Task: estimate the EAM (force field) result for FeCo4 (C2/m).
Answer: unit cell volume 112.1 Å³ and number of formula units Z 2

Task: estimate the PBEsol result for AuF3 (P6322).
Answer: unit cell volume (8 atoms) 115.6 Å³ and volume per atom 14.45 Å³

Q: What does HSE06 give for rhombohedral HInS2 (R3m)?
A: The unit cell volume (hexagonal axes) is 255.1 Å³ and the number of atoms in the cell is 12.

Q: What does r2SCAN give for tetragonal HgSnAs2 (I-42d)?
A: The unit cell volume is 456.3 Å³ and the number of atoms in the cell is 16.

Task: estimate the PBEsol result for Au2NiSn (P4/mmm).
Answer: unit cell volume (4 atoms) 67.96 Å³ and volume per atom 16.99 Å³

Task: estimate the vdW-DF3-opt1 result for monoclinic Ag3NbS2TeSe (Cm).
Answer: cell volume (16 atoms) 442.6 Å³ and volume per atom 27.66 Å³

Q: What does r2SCAN give for rhombohedral Zn2HfGeO6 (R3)?
A: The cell volume V (hexagonal axes) is 315.0 Å³, the number of formula units Z is 3 and the volume per atom is 10.50 Å³.

Task: estimate the HSE06 result for tetragonal SnTe3 (P4/mmm).
Answer: cell volume 127.3 Å³, number of formula units Z 1 and volume per atom 31.83 Å³

Task: estimate the r2SCAN result for δ-TiH2 (Fm-3m).
Answer: unit-cell volume (12 atoms) 85.56 Å³ and volume per atom 7.130 Å³

Q: What does r2SCAN give for orthorhombic AuGeS (Pmn2_1)?
A: The cell volume V is 121.4 Å³ and the number of formula units Z is 2.

Task: estimate the PBE+D3(BJ) result for monoclinic HfSnSe4 (C2/m).
Answer: conventional cell volume (Z = 4) 603.1 Å³

Q: What does r2SCAN give for AgReO4 (Cmcm)?
A: The unit cell volume is 405.1 Å³, the number of formula units Z is 4 and the volume per atom is 16.88 Å³.